Task: estimate the r2SCAN result for Nb3AuGa (#198).
Answer: N(E_F) with SOC 0.41 per eV per atom

Task: estimate the r2SCAN result for LiRh3Sn5 (#57).
Answer: N(E_F) with SOC 0.28 per eV per atom

Task: estimate the r2SCAN result for Ho6BiO12 (R-3) (remark: 4f levels left out).
Answer: N(E_F) with SOC 0.42 per eV per atom

Q: What does r2SCAN give for Mg3Ir3Zn2B (#189)?
A: The N(E_F) with SOC is 0.18 per eV per atom and the cohesive energy with SOC is 4.15 eV per atom.

Q: What does r2SCAN give for Li3WRh4 (#139)?
A: The N(E_F) with SOC is 0.34 per eV per atom and the cohesive energy with SOC is 4.39 eV per atom.

Q: What does r2SCAN give for Na5Os3O12 (#157)?
A: The N(E_F) with SOC is 0.20 per eV per atom and the cohesive energy with SOC is 4.61 eV per atom.

Q: What does r2SCAN give for MgAg3Au (#63)?
A: The N(E_F) with SOC is 0.26 per eV per atom.

Q: What does r2SCAN give for ThRh3 (Pm-3m)?
A: The N(E_F) with SOC is 0.77 per eV per atom.

Q: What does r2SCAN give for ordered Hf2Se0.5S0.5 (#187)?
A: The N(E_F) with SOC is 0.41 per eV per atom.

Task: estimate the r2SCAN+rVV10 result for Au2SnBi (#59).
Answer: N(E_F) with SOC 0.39 per eV per atom

Q: What does r2SCAN give for Sc6NiSn2 (#189)?
A: The N(E_F) with SOC is 0.66 per eV per atom.

Task: estimate the r2SCAN result for Zr3Ni2AuZn3 (#189).
Answer: N(E_F) with SOC 0.57 per eV per atom

Task: estimate the r2SCAN result for LaAgAuAl2 (#119).
Answer: N(E_F) with SOC 0.53 per eV per atom

Q: What does r2SCAN give for ordered V2W2.5Mo0.5 (#12)?
A: The N(E_F) with SOC is 0.64 per eV per atom.

Q: What does r2SCAN give for Ca2TaIr4Ga3 (P-4m2)?
A: The N(E_F) with SOC is 0.41 per eV per atom.

Q: What does r2SCAN give for SnTaSe2 (P63/mmc)?
A: The N(E_F) with SOC is 0.32 per eV per atom.

Task: estimate the r2SCAN result for Rh2AuIn (#225).
Answer: N(E_F) with SOC 1.02 per eV per atom

Task: estimate the r2SCAN result for Sc6ZnSn2 (#189).
Answer: N(E_F) with SOC 0.55 per eV per atom

Task: estimate the r2SCAN result for Y3Ag3Au2 (P-62m).
Answer: N(E_F) with SOC 0.51 per eV per atom

Q: What does r2SCAN give for Ti5TaRh2 (I4/mmm)?
A: The N(E_F) with SOC is 0.77 per eV per atom and the cohesive energy with SOC is 5.56 eV per atom.

Task: estimate the r2SCAN+rVV10 result for RhAuBi6 (#12).
Answer: N(E_F) with SOC 0.53 per eV per atom

Q: What does r2SCAN+rVV10 give for Y5Cu2Te2 (Cmce)?
A: The N(E_F) with SOC is 0.68 per eV per atom.

Task: estimate the r2SCAN result for Ca2AuIn3 (Pmm2).
Answer: N(E_F) with SOC 0.31 per eV per atom

Task: estimate the r2SCAN result for ScHf2Pd4Ge4 (#71).
Answer: N(E_F) with SOC 0.45 per eV per atom